Computed values

Compound	Space group	Method	Result
Nb2MoTe4Se2	R3m	r2SCAN+rVV10	energy above hull 85 meV/atom; cohesive energy 4.43 eV/atom; states at Fermi level 0.31 per eV per atom; unenhanced Sommerfeld coefficient 6.57 mJ/(mol K²); density 6.99 g/cm³; formation energy with spin-orbit coupling -0.539 eV/atom
V3Ni2N	P4_132	r2SCAN meta-GGA	energy above hull 53 meV/atom; cohesive energy 5.30 eV/atom; states at Fermi level 0.94 per eV per atom; unenhanced Sommerfeld coefficient 13.32 mJ/(mol K²); density 7.34 g/cm³
Sc4RhZn3	Pmmm	r2SCAN meta-GGA	energy above hull 10 meV/atom; cohesive energy 3.81 eV/atom; states at Fermi level 0.68 per eV per atom; unenhanced Sommerfeld coefficient 12.80 mJ/(mol K²); density 5.53 g/cm³
NbMoSnC	P-3m1	PBEsol+DMFT	electronic heat capacity coefficient γ 5.960 mJ/(mol K²)
KLi4NbO5	P-1	r2SCAN meta-GGA	vibrational entropy (50 K) 10 J/(mol K); vibrational entropy (100 K) 41 J/(mol K); vibrational entropy (200 K) 116 J/(mol K); vibrational entropy (298 K) 187 J/(mol K); vibrational entropy (600 K) 349 J/(mol K); vibrational entropy (1000 K) 482 J/(mol K)
ordered CoSi0.5Ge1.5	Pn-3m	PET-OMAD-S (machine-learned potential)	mean linear thermal expansion coefficient at 300 K 13.98 10⁻⁶/K; mean Grüneisen parameter at 300 K 2.338; heat capacity at constant pressure at 300 K 70.74 J/(mol K); entropy at 298.15 K 84.81 J/(mol K)
Pr6Fe13As	I4/mcm	r2SCAN meta-GGA	energy above hull 42 meV/atom; states at Fermi level 0.70 per eV per atom; unenhanced Sommerfeld coefficient 32.8 mJ/(mol K²); density 7.16 g/cm³; net moment without 4f moments 0.00 μB per formula unit
VRuRh	P3m1	r2SCAN meta-GGA	energy above hull 45 meV/atom; cohesive energy 5.78 eV/atom; states at Fermi level 0.58 per eV per atom; unenhanced Sommerfeld coefficient 4.08 mJ/(mol K²); density 10.48 g/cm³
NiAuIn4	P4/mmm	r2SCAN meta-GGA	energy above hull 2 meV/atom; cohesive energy 3.20 eV/atom; states at Fermi level 0.35 per eV per atom; unenhanced Sommerfeld coefficient 4.98 mJ/(mol K²); density 9.22 g/cm³; formation energy with spin-orbit coupling -0.262 eV/atom
La3AlO	Pm-3m	GGA-PBEsol	mean linear thermal expansion coefficient at 300 K 9.434 10⁻⁶/K; mean Grüneisen parameter at 300 K 1.300; heat capacity at constant pressure at 300 K 119.95 J/(mol K); entropy at 298.15 K 185.80 J/(mol K)
K2Fe(SO4)F3	Pbcn	r2SCAN+U	isochoric heat capacity (50 K) 56 J/(mol K); isochoric heat capacity (100 K) 116 J/(mol K); isochoric heat capacity (200 K) 177 J/(mol K); isochoric heat capacity (298 K) 209 J/(mol K); isochoric heat capacity (600 K) 250 J/(mol K); isochoric heat capacity (1000 K) 264 J/(mol K)
Cu2InAlTe4	I-42m	r2SCAN+rVV10	vibrational entropy (50 K) 53.6 J/(mol K); vibrational entropy (100 K) 132.8 J/(mol K); vibrational entropy (200 K) 246.4 J/(mol K); vibrational entropy (298 K) 320.0 J/(mol K); vibrational entropy (600 K) 456.0 J/(mol K); vibrational entropy (1000 K) 557.6 J/(mol K)
LaPd3	Pm-3m	a learned potential, quasi-harmonic to first order, at constant pressure, without any electrons' part, on a structure that the potential relaxed and DFT didn't	heat capacity at constant pressure at 300 K by a learned potential 99.6 J/(mol K)
Li4CuAuSb2	P-4m2	r2SCAN meta-GGA	energy above hull 32 meV/atom; cohesive energy 2.87 eV/atom; states at Fermi level 0.004 per eV per atom; unenhanced Sommerfeld coefficient 0.08 mJ/(mol K²); density 6.65 g/cm³; formation energy with spin-orbit coupling -0.529 eV/atom
CaZr(BO3)2	R-3	r2SCAN meta-GGA	isochoric heat capacity (50 K) 19 J/(mol K); isochoric heat capacity (100 K) 63 J/(mol K); isochoric heat capacity (200 K) 124 J/(mol K); isochoric heat capacity (298 K) 160 J/(mol K); isochoric heat capacity (600 K) 212 J/(mol K); isochoric heat capacity (1000 K) 234 J/(mol K)
Y2ScMgN	P4/mmm	r2SCAN meta-GGA	energy above hull 61 meV/atom; cohesive energy 4.61 eV/atom; states at Fermi level 0.58 per eV per atom; unenhanced Sommerfeld coefficient 6.80 mJ/(mol K²); density 4.02 g/cm³